## Bi3I4SbTe4 (P3m1)
LDA results
direction-averaged hole mass mh (harmonic mean): 0.580 m₀
polycrystalline shear modulus in the Voigt-Reuss-Hill approximation: 14.95 GPa
modulus of elasticity (Hill average): 37.67 GPa
elastic tensor component C11: 56.46 GPa
elastic tensor component C12: 16.33 GPa
elastic tensor component C13: 16.03 GPa